Calculated properties

crystal, space group, system, functional, remark, result
elpasolite Cs2NaScF6, #225, O_F center, r2SCAN with HSE06 band edges, -, zero phonon line (electron capture at charge 0) 4.85 eV; relaxation energy (electron capture at charge 0) 1.59 eV; mean phonon energy (electron capture at charge 0) 46 meV; lower bound on the Huang Rhys factor (electron capture at charge 0) 34.6; emission peak if radiative (electron capture at charge 0) 3.26 eV
HfRhAl2, Cmcm, -, DFT-r2SCAN, -, mean Bader basin volume (Hf) 15.2 Å³; mean Bader basin volume (Rh) 30.0 Å³; mean Bader basin volume (Al) 10.5 Å³
Cmcm TiSi2(010) on I41/a BaMoO4(001), -, -, r2SCAN+rVV10, -, shortest distance across 1.89 Å; interface dipole 0.33 eV
V3Mo5, #123, -, DFT-r2SCAN, -, shear modulus 91.8 GPa; Young's modulus 245 GPa; Poisson ratio 0.33; density 8.97 g/cm³; hydrostatic bulk modulus 247 GPa; universal anisotropy index 0.77
Tl2NpF6, Cmcm, -, DFT-HSE06, -, calculated band gap 3.79 eV
ZrScZn4, P63mc, -, DFT-PBEsol, -, lowest optical phonon at the zone centre (negative if imaginary) 76.23 cm⁻¹
Cu3VSeS3, R3m, at 300 K, DFT-r2SCAN, -, cubic forces at classical thermal displacements percent of harmonic 19; four phonon percent of heat carrying phonons scattering 13; tunnelling percent of conductivity 1
Ti3WSb2O12, #167, -, DFT-HSE06, -, volume 14.8 Å³/atom
Pt3Ga, #140, "(101) surface plane, thickness t = 6.7 Å", rev-vdW-DF2, -, density of states within about 0.2 eV of the Fermi level 0.886 states/eV per atom
stannite Cu2ZnGeSe4, I-42m, holes, r2SCAN + spin-orbit coupling, "The undoped crystal's own electrons and holes change the coefficient by 10 μV/K or more up to 10¹⁹ per cm³ at 300 K, up to 10²⁰ at 600 K and up to 10²⁰ at 900 K, and the second set's often at heavier doping and lower temperature too. Those values, of which some even have their sign reversed, hang on the gap, and on giving electrons and holes the same relaxation time. r2SCAN usually makes a gap too narrow. HSE06 gives these bands a gap of 0.73 eV", Seebeck coefficient at 900 K (doping 1e+18 per cm³) -69 μV/K; Seebeck coefficient at 900 K (doping 1e+19 per cm³) -25 μV/K; Seebeck coefficient at 900 K (doping 1e+20 per cm³) 230 μV/K; Seebeck coefficient at 900 K (doping 1e+21 per cm³) 153 μV/K
Tl2ZrI8, #12, -, r2SCAN+rVV10, -, mean Bader basin volume (Tl) 29.3 Å³; mean Bader basin volume (Zr) 14.3 Å³; mean Bader basin volume (I) 48.5 Å³
Li4NiWO6, #5, -, r2SCAN+U shifted to the HSE06 gap, -, refractive index at long wavelengths 2.04; electronic permittivity 4.16; refractive index at 589 nm 2.10; birefringence at long wavelengths 0.078; birefringence at 589 nm 0.090; Abbe number 24